Computed values

compound	functional	remark	effective work function [eV]
film of crystalline AlW on a-HfO₂	DFT (r2SCAN)	a learned potential made the glass; this method failed its lab check	3.679